DFT results

Calculations on Ga4 Sb2 Se1 Sn1 [I-42m] with r²SCAN+rVV10 yield a volumetric mass density of 5.44 g/cc, an energy above the convex hull of competing phases of 47 meV/atom and an atomisation energy per atom of 3.21 eV per atom.
Calculations on Au2 Ga1 La1 Si1 [P4/nmm] with r²SCAN yield a reflectivity for light of wavelength 450 nm of 49 %, a reflectivity for light of wavelength 550 nm of 50 %, a reflectivity for light of wavelength 633 nm of 48 % and a reflectivity for light of wavelength 650 nm of 48 %.
With rigid-ion Morse (force field), we obtain for O5 Sr2 Zn3 [Immm] a minimum optical phonon frequency ω_min at the Γ point (imaginary modes negative) of 70.30 1/cm.
Calculations on hole-type charge carriers in As4 K1 N3 O6 [P6/mmm] with r²SCAN + SOC yield a thermopower S with 1e+18 carriers/cm³ at 600 K of 752 μV K⁻¹, a thermopower S with 1e+19 carriers/cm³ at 600 K of 553 μV K⁻¹, a thermopower S with 1e+20 carriers/cm³ at 600 K of 355 μV K⁻¹ and a thermopower S with 1e+21 carriers/cm³ at 600 K of 155 μV K⁻¹.
Calculations on Al3 Cr1 La2 [P63/mmc] with r²SCAN yield a formation energy of -0.4 eV per atom.
With r²SCAN, we obtain for Au6Ge2Sb [C2/m] a width of the hyperbolic frequency range of 0.00 eV and a ⟨ε_2^inter⟩ (800–2500 nm) of 72.
With r²SCAN, we obtain for Mg4 N12 O1 P6 [I-43m] a ΔE_hull of 0.0 meV/atom, an atomisation energy per atom of 4.88 eV per atom and a volumetric mass density of 2.93 g/cc.
With r²SCAN+rVV10, we obtain for CsKNa2I4 [P2/m] an E(VB) − E(VB−1) of 0.00 eV.
Calculations on B4 Mn1 V1 [I-4m2] with r²SCAN yield an ε_2 at 3 eV excluding the intraband (Drude) term of 13 and an ε_2 at 5 eV excluding the intraband (Drude) term of 9.1.
Calculations on Li5Br4Cl [P3m1] with r²SCAN yield a Li–Cl nearest-neighbor distance of 2.35 angstrom and a Li–Br nearest-neighbor distance of 2.51 angstrom.
Calculations on Ga1 Li1 Mo2 O8 [P-1] with HSE06 yield a calculated bandgap energy of 4.8 eV.
Calculations on a substitutional F impurity at the O site in alpha-quartz SiO2 with HSE06 yield a metastable (0/+) donor level above the valence band of 5.45 eV, a metastable (0/+) donor level below the conduction band of 2.33 eV, a metastable (-/0) acceptor level above the valence band of 4.91 eV and a metastable (-/0) acceptor level below the conduction band of 2.88 eV.
With PET-OMat-S (machine-learned potential), we obtain for Ce2N2Se [P-3m1] (-3% biaxial strain in the (0001) plane) a V/N of 18 Å^3/atom.
With r²SCAN+rVV10 with HSE06 band edges, we obtain for 6H SiC (0001)B with a Cs2GeF6 (111) (Fm-3m) overlayer a valence band lineup (film measured from the substrate) of -6.73 eV and a conduction band lineup (film measured from the substrate) of -0.85 eV.
Calculations on Ca3 Ni8 Zn1 [R3m] with r²SCAN yield a fractional change in magnetic moment per fractional change in volume of 2.28 and a modulus of hydrostatic compression of 112 GPa.
Calculations on Fe1 Mg1 O4 Sn1 [Imma] with r²SCAN+U yield a V/N of 12 Å^3/atom.
With r²SCAN+rVV10, we obtain for the (010) surface of Sr3SiO [Pnma] (ending in half a plane of Sr over O, from the bulk band edges) a surface ionization energy of 2.0 eV.
Calculations on Bi1 In2 Ni5 [I4/mmm] with r²SCAN yield a formation energy of 0.1 eV per atom.
Calculations on As1 Hf1 S1 [Immm] with r²SCAN yield a SC transition temperature (mu star = 0.10) of 0.00 K and a SC transition temperature (mu star = 0.16) of 0.00 K.
Calculations on Y7Ga2Te2 [Imm2] with r²SCAN yield a G-modulus of 34.2 GPa, a Young modulus of 86.5 GPa, a Poisson's ratio of 0.26, a volumetric mass density of 5.48 g/cc, a modulus of hydrostatic compression of 60.5 GPa and a universal anisotropy index A^U of 0.39.
With r²SCAN, we obtain for Ca1 Cu1 Si3 Y1 [Fmmm] an avg. Bader vol. (Ca) of 13.4 Å3, an avg. Bader vol. (Y) of 16.1 Å3, an avg. Bader vol. (Cu) of 18.4 Å3 and an avg. Bader vol. (Si) of 22.7 Å3.
Calculations on Al1 Li2 O4 Sc1 [I-42m] with r²SCAN yield a V/N of 11 Å^3/atom.
Calculations on ordered Ba0.5Sr0.5PbO3 [Pmc21] with r²SCAN yield a V_zz(Ba) of -8.21 ×10²¹ V/m², an asymmetry parameter of the electric field gradient at Ba of 0.78, an absolute value of eQV_zz/h at the barium nucleus of 46.9 MHz, a highest nuclear quadrupole resonance frequency of barium of 25.7 MHz, a V_zz(Sr) of -4.82 ×10²¹ V/m² and an asymmetry parameter of the electric field gradient at Sr of 0.14.
With r²SCAN+D3(BJ), we obtain for tetragonal CaTiO3 [I4/mcm] (+1.5% uniaxial strain along [110], other dimensions held) (remark: doubtful) an electron effective mass of 0.83 mₑ.
Calculations on Mo1 Si1 Y1 [Pnma] with r²SCAN yield a DOS(E_F) of 0.52 per eV per atom.
With r²SCAN, we obtain for Nb6 Ni16 Si7 [Fm-3m] an elastic constant C11 of 400 GPa, an elastic constant C12 of 156 GPa and an elastic constant C44 of 121 GPa.
Calculations on P2 Se6 Sn2 [P21/c] (on the r2SCAN+rVV10 structure) with DD-RSH-CAM with spin-orbit coupling yield a calculated E_g (direct) of 1.87 eV. When it is measured, the band gap is 1.73 eV (single crystal).
With r²SCAN, we obtain for Sr4CdHgAs4 [Cm] (-0.5% biaxial strain in the (001) plane) a V/N of 29 Å^3/atom.
Calculations on Ni2 Sb2 Sr1 [P4/nmm] with r²SCAN yield an ε_2 at 3 eV excluding the intraband (Drude) term of 7.6 and an ε_2 at 5 eV excluding the intraband (Drude) term of 6.8.
Calculations on ScAl3C3 (0001) (P63/mmc) on a NiPS3 (001) (C2/m) substrate with r²SCAN+rVV10 yield an interfacial work of separation of 1.25 J/m2 and a shortest distance across the interface of 2.69 angstrom.
With r²SCAN+rVV10 with HSE06 band edges, we obtain for MgAl2Se4 (0001) (R-3m) with a SnS (100) (Pnma) overlayer a valence band lineup (film measured from the substrate) of 0.77 eV.
With HSE06, we obtain for HgZnSSe [P3m1] (+3% biaxial strain in the (0001) plane, other dimensions held) a calculated bandgap energy of 0.8 eV.